DFT results

Within r2SCAN, Sr<sub>4</sub>Cu<sub>3</sub>Mn<sub>2</sub>O<sub>4</sub>S<sub>4</sub> (Ibam) is found to have a density of 5.11 g/cm³, an energy above competing phases of 21 meV/atom, a cohesive energy of 4.75 eV/atom and a states at Fermi level of 0.05 per eV per atom.

Within r2SCAN, Sr<sub>2</sub>CaAlWN<sub>5</sub> (P1) is found to have a density of 5.07 g/cm³ and a cohesive energy of 5.29 eV/atom.

Sr2Mg3S5 (Pnnm) was studied in r2SCAN, where its density equals 2.79 g/cm³, its energy above competing phases equals 167 meV/atom and its cohesive energy equals 4.17 eV/atom.

Tc<sub>5</sub>Si<sub>3</sub> (I4/mcm) was studied in r2SCAN, where its density equals 8.97 g/cm³, its energy above competing phases equals 24 meV/atom, its cohesive energy equals 6.09 eV/atom and its states at Fermi level equals 0.82 per eV per atom. Experiment gives Tc5Si3 (phase not stated) a density of 8.968 g/cm³ (X-ray).

Within r2SCAN, La<sub>2</sub>AlI<sub>3</sub> (P2<sub>1</sub>/c) is found to have a density of 5.10 g/cm³, an energy above competing phases of 39 meV/atom, a cohesive energy of 3.91 eV/atom and a states at Fermi level of 0.34 per eV per atom.

Within r2SCAN, Ba<sub>2</sub>InIrO<sub>6</sub> (C2/m) is found to have a density of 7.78 g/cm³.

Within r2SCAN, Ba4Sr5Ca3 (P-1) is found to have a density of 2.73 g/cm³.

Within r2SCAN, NaAu<sub>3</sub>O<sub>4</sub> (C2/m) is found to have a density of 9.35 g/cm³, an energy above competing phases of 39 meV/atom and a cohesive energy of 3.31 eV/atom.

ZnAl2TiO6 (R3) was studied in r2SCAN, where its density equals 4.701 g/cm³, its mean distance to the nearest neighbour equals 1.885 Å, its lattice constant a equals 4.929 Å, its lattice constant c equals 13.26 Å and its mean distance from Al to its 6 nearest neighbours equals 1.922 Å.

TiRu<sub>2</sub> (Cmcm) was studied in r2SCAN, where its density equals 9.74 g/cm³, its energy above competing phases equals 48 meV/atom, its cohesive energy equals 6.27 eV/atom and its states at Fermi level equals 0.45 per eV per atom.

Within r2SCAN, SmTiO3 (Pnma) is found to have a density of 6.85 g/cm³ and an energy above competing phases of 6 meV/atom.

Within r2SCAN, Zr16InC8Te7 (P-6m2) is found to have a density of 7.30 g/cm³, an energy above competing phases of 24 meV/atom, a cohesive energy of 6.32 eV/atom and a states at Fermi level of 0.24 per eV per atom.

Within r2SCAN, Ti5Rh4Pt (P4/mmm) is found to have a density of 9.445 g/cm³, a mean distance to the nearest neighbour of 2.679 Å, a lattice constant a of 2.927 Å, a lattice constant c of 17.36 Å and a mean distance from the Rh site to its first shell of neighbours of 2.757 Å.

Within r2SCAN, RbNaZn2Se3 (C2/c) (no spin) is found to have a density of 4.06 g/cm³ and a cohesive energy of 2.82 eV/atom.

Cs2NaTbCl6 (Fm-3m) was studied in r2SCAN+rVV10, where its density equals 3.62 g/cm³ and its energy above competing phases equals -29 meV/atom.

Si<sub>2</sub>Se<sub>3</sub> (C2) was studied in r2SCAN, where its density equals 3.50 g/cm³, its energy above competing phases equals 39 meV/atom and its cohesive energy equals 3.82 eV/atom.

Within r2SCAN, Ag<sub>2</sub>HfGeO<sub>5</sub> (P2<sub>1</sub>/c) is found to have a density of 7.15 g/cm³, an energy above competing phases of 74 meV/atom and a cohesive energy of 5.21 eV/atom.

Y3Th2 (R-3m) was studied in optB86b-vdW, where its density equals 7.72 g/cm³, its energy above competing phases equals 37 meV/atom and its states at Fermi level equals 1.42 per eV per atom.

Within r2SCAN, Sc<sub>2</sub>AlN (P6<sub>3</sub>/mmc) is found to have a density of 3.37 g/cm³, a cohesive energy of 5.35 eV/atom and a states at Fermi level of 0.541 per eV per atom.

Within r2SCAN+rVV10, Ga<sub>0.11</sub>Te<sub>0.89</sub> glass (remark: a learned potential made the glass) is found to have a density of 5.61 g/cm³.

Within r2SCAN+U, ZnMnF5 (C2/c) (remark: elastically unstable) is found to have a density of 4.04 g/cm³.

Within r2SCAN, non-crystalline Mo<sub>0.72</sub>Ti<sub>0.16</sub>Nb<sub>0.12</sub> (remark: a learned potential made the glass; some cells are partly ordered) is found to have a density of 8.85 g/cm³.

HfInBiSe (P-3m1) was studied in r2SCAN+rVV10, where its density equals 9.39 g/cm³, its energy above competing phases equals 292 meV/atom, its cohesive energy equals 4.06 eV/atom and its states at Fermi level equals 0.60 per eV per atom.

Ba3MgU2O9 (P-3m1) was studied in r2SCAN+U, where its density equals 7.46 g/cm³.

Within r2SCAN, Na<sub>2</sub>MgSnSe<sub>4</sub> (I-4) is found to have a density of 3.56 g/cm³ and a cohesive energy of 3.22 eV/atom.

Rh4In3Ga (P4/mmm) was studied in r2SCAN+rVV10, where its density equals 11.03 g/cm³, its energy above competing phases equals 6 meV/atom, its cohesive energy equals 4.86 eV/atom and its states at Fermi level equals 0.28 per eV per atom.

Within r2SCAN+rVV10, WSeS (P-3m1) is found to have a density of 8.32 g/cm³, an energy above competing phases of 18 meV/atom and a cohesive energy of 5.47 eV/atom.

Ac<sub>2</sub>Pt<sub>2</sub>O<sub>7</sub> (Fd-3m) was studied in r2SCAN, where its density equals 10.23 g/cm³ and its cohesive energy equals 5.52 eV/atom.

Within r2SCAN, Cr<sub>2</sub>Mn<sub>2</sub>Ir<sub>3</sub>Pt (P-4m2) is found to have a density of 14.81 g/cm³, an energy above competing phases of 55 meV/atom, a cohesive energy of 5.44 eV/atom and a states at Fermi level of 0.65 per eV per atom.

Within r2SCAN, TeO3 (Pnna) is found to have a density of 5.663 g/cm³, a mean distance to the nearest neighbour of 1.919 Å, a lattice constant a of 5.134 Å, a lattice constant b of 4.804 Å, a lattice constant c of 8.351 Å and a shortest distance from Te to another atom of 1.915 Å. Measurements on TeO3 (α) find a density of 5.07 g/cm³.

CaIrF<sub>5</sub> (C2/c) was studied in r2SCAN, where its density equals 5.15 g/cm³.

Within r2SCAN+rVV10, Si<sub>0.66</sub>La<sub>0.34</sub>O<sub>1.83</sub> glass (remark: a learned potential made the glass) is found to have a density of 3.899 g/cm³, a Young's modulus of 75.843 GPa, a mean coordination of the cations of 5.028, a mean bond length of 2.046 Å and a formation energy of -3.279 eV/atom.